First-principles data

r²SCAN gives Ga3Al2N2As3 in I-4m2, tetragonal a conventional cell volume (Z = 2) of 344.5 Å³ and a volume per atom of 17.23 Å³.

HSE06 predicts that Mg2Ni4AsP3 in Amm2, orthorhombic has a cell volume V (20 atoms) of 272.4 Å³.

HSE06 gives Sc2IrPd in Cmmm, orthorhombic a unit-cell volume (8 atoms) of 137.8 Å³.

vdW-DF-cx predicts that TaTe3 in Cmcm, orthorhombic has a unit cell volume of 413.1 Å³ and a number of atoms in the cell of 16.